First-principles data

- InTeI in No. 160: r2SCAN+rVV10 total magnetic moment 0.00 μB/formula unit
- Ru₂NbY₂ in No. 43: r²SCAN magnetic moment 0.00 μB/formula unit
- Mo2RuNiSi2 in F-43m: r²SCAN (remark: another spin order may be lower) net moment 1.91 μB/formula unit
- GaCoF₆ in No. 148: PBEsol (remark: another spin order may be lower) total magnetic moment per formula unit 4.0 μB
- Bi₁₆Al₃₁TiSb₁₆ in No. 5: r2SCAN+rVV10 (remark: the magnetic order is undecided) magnetic moment per formula unit 1.00 μB
- VMnLi₄P₃O₁₂ in No. 1: r²SCAN (remark: another spin order may be lower) total magnetic moment 7.00 μB/formula unit
- Pd₈TaTi₂Hf₃ in No. 123: r²SCAN magnetic moment 0.00 μB per formula unit
- Rh₃NiY₂Ge₄ in No. 115: r²SCAN magnetic moment 0.49 μB/formula unit
- FeCo₂CSn in No. 123: r²SCAN (remark: another spin order may be lower) net moment 3.28 μB/formula unit
- B₃PS₂ in No. 160: HSE06 net moment per formula unit 0.00 μB
- La7Ag2Te2 in Imm2: r²SCAN total magnetic moment per formula unit 0.00 μB
- SnBi₂Tl₂O₆ in No. 147: r2SCAN+rVV10 magnetic moment 0.00 μB/formula unit
- ScMnYS₄ in No. 74: r²SCAN net moment m per formula unit 0.00 Bohr magnetons
- Al₃Co₃MoW in No. 25: MS-PBEl (remark: another spin order may be lower) net moment m per formula unit 5.10 Bohr magnetons
- Pt₃Cd₂S₈ in No. 166: r²SCAN magnetic moment 0.00 μB per formula unit
- MnRuP in P-62m: PBE magnetic moment 0.00 μB per formula unit
- monoclinic CrS: SCAN (remark: in its own antiferromagnetic order) total spin moment 0.00 μB/formula unit
- Zn₄PtNi₁₅ in No. 123: r²SCAN net moment 8.01 μB/formula unit
- Ni₃PtFeMn in No. 99: vdW-DF-cx (remark: another spin order may be lower) total magnetic moment 7.66 μB per formula unit
- USeTe in Pnma: r²SCAN (remark: another spin order may be lower) total spin moment 2.03 μB per formula unit
- V₃HfO₈ in No. 10: LAK (remark: another spin order may be lower) magnetic moment 3.0 μB per formula unit
- SnMgNa₂S₄ in No. 121: r²SCAN net magnetic moment 0.00 μB/formula unit
- PtLi₇ in No. 187: r²SCAN total magnetic moment 0.00 μB/formula unit
- Mg7NiSi4O16 in P-1: r2SCAN+U total magnetic moment per formula unit 2.00 μB